Within r2SCAN meta-GGA, BeZnSi2As4 in I-4, tetragonal is found to have a volume of the conventional unit cell of 322.7 Å³ and a number of formula units Z of 2.
Hf3Zr3PtSb2 in P-62m, hexagonal was studied in r2SCAN meta-GGA, where its volume of the conventional unit cell equals 194.3 Å³ and its number of atoms in the cell equals 9.
KTlHg2Sb2 in P-3m1, trigonal was studied in MACE-MPA-0+D3(BJ) (machine-learned potential), where its volume of the conventional unit cell equals 190.5 Å³, its number of atoms in the cell equals 6 and its volume per atom equals 31.75 Å³.
K2ScCrS4 in P2/m, monoclinic was studied in r2SCAN meta-GGA, where its volume of the conventional unit cell equals 173.8 Å³, its number of atoms in the cell equals 8 and its volume per atom equals 21.73 Å³.
Within GGA-PBEsol, Hf2Si6C7Ge in P3m1, trigonal is found to have a volume of the conventional unit cell of 201.1 Å³, a number of atoms in the cell of 16 and a volume per atom of 12.57 Å³.
Cu2CdSnO4 in P-3m1, trigonal was studied in GGA-PBEsol, where its volume of the conventional unit cell equals 115.8 Å³ and its number of formula units Z equals 1.
Within GGA-PBEsol, PtNiGeSi in Pmn2_1, orthorhombic is found to have a volume of the conventional unit cell (8 atoms) of 112.7 Å³.
LiIn in Fd-3m, cubic was studied in r2SCAN meta-GGA, where its volume of the conventional unit cell equals 318.2 Å³, its number of formula units Z equals 8 and its volume per atom equals 19.89 Å³.
C3Si in P-4m2, tetragonal was studied in GGA-PBEsol, where its volume of the conventional unit cell (Z = 1) equals 31.79 Å³ and its volume per atom equals 7.947 Å³.
Ta5NbN6 in Cm, monoclinic was studied in PET-OMAD-S (machine-learned potential), where its volume of the conventional unit cell (Z = 2) equals 270.2 Å³.
Within MS2, full-Heusler Co2TiGa is found to have a volume of the conventional unit cell (Z = 4) of 196.6 Å³.
Within PET-OMat-S (machine-learned potential), LaNi2In in P63/mmc is found to have a volume of the conventional unit cell of 160.5 Å³ and a number of atoms in the cell of 8.